LiTaFeSn (F-43m)
functional: HSE
calculated E<sub>gap</sub>: 1.52 eV

MgH<sub>4</sub>S<sub>2</sub>I<sub>2</sub> (Cmm2)
functional: r²SCAN+rVV10
H 1s orbital occupancy per atom: 0.6
DOS-weighted average of E − E<sub>VBM</sub> over occupied H 1s states: -5.71 eV
S 3p orbital occupancy per atom: 4.5
I 5p orbital occupancy per atom: 5.7
DOS-weighted average of E − E<sub>VBM</sub> over occupied I 5p states: -1.16 eV

V<sub>5</sub>CrFe<sub>4</sub> (P4/mmm)
functional: r²SCAN
compression modulus: 109 GPa

ScSbS<sub>4</sub> (P-1)
functional: HSE
calculated E<sub>gap</sub>: 2.15 eV

Na2CoS2 (Ibam)
functional: HSE
calculated E<sub>gap</sub>: 3.20 eV

CuAuF5 (C2/c)
functional: r²SCAN+rVV10
shortest Cu–F distance: 1.89 angstrom
shortest Au–F distance: 1.94 angstrom

NaPdInF6 (P-31c)
functional: r²SCAN
average QTAIM charge of Na: 0.92 e
average QTAIM charge of Pd: 1.31 e
average QTAIM charge of In: 2.18 e
average QTAIM charge of F: -0.73 e

V2Se3S (P-6m2)
functional: r²SCAN+rVV10
density of electronic states at ε<sub>F</sub>: 0.070 per eV per atom

cubic MgS(100)/α-BaCu<sub>2</sub>S<sub>2</sub>(100) interface
functional: r²SCAN+rVV10
work of separation per unit area: 0.89 J/m²
minimum distance across the interface d<sub>min</sub>: 2.25 angstrom
interfacial dipole: -1.02 eV

Ge<sub>5</sub>F<sub>12</sub> (P2<sub>1</sub>/c)
functional: r²SCAN+rVV10
average Bader volume per Ge atom: 15.0 Å^3
average Bader volume per F atom: 13.9 Å^3

Rb<sub>2</sub>CdZnAs<sub>2</sub> (P-6m2)
functional: HSE
electron effective mass: 0.06 m_e

Ag5BiSe5 (C2/m)
functional: r²SCAN
Ag 4d orbital occupancy per atom: 9.8
mean energy of the filled silver 4d states measured from the Fermi level: -3.90 eV
Bi 6s orbital occupancy per atom: 1.9
mean energy of the filled bismuth 6s states measured from the Fermi level: -10.72 eV
Bi 6p orbital occupancy per atom: 2.3
Se 4p orbital occupancy per atom: 4.7

Y<sub>4</sub>AlGe<sub>8</sub> (Pmm2)
functional: r²SCAN
real part ε<sub>1</sub> of the complex permittivity for 633 nm light: -6.8
imaginary part of the dielectric function at 633 nm: 22

FePt<sub>3</sub>O<sub>8</sub> (0001) (P6<sub>3</sub>mc), terminated by 3 O over O and, on the other side, terminated by Fe over 4 O
functional: r²SCAN
average surface energy of the two slab faces: 0.41 J/m²
mean tensile surface stress averaged over in-plane directions: -0.6 N/m

Y<sub>2</sub>NiCu<sub>3</sub>Al<sub>4</sub> (P-4m2)
functional: r²SCAN
enthalpy of formation: -0.48 eV atom⁻¹

Ba<sub>3</sub>Ag<sub>4</sub>In<sub>2</sub> (C2/m)
functional: r²SCAN
interband ε<sub>2</sub> at 0.5 eV: 72
interband ε<sub>2</sub> at 0.75 eV: 47
interband ε<sub>2</sub> at 1 eV: 32
interband ε<sub>2</sub> at 1.25 eV: 26
interband ε<sub>2</sub> at 1.5 eV: 17
interband ε<sub>2</sub> at 2 eV: 11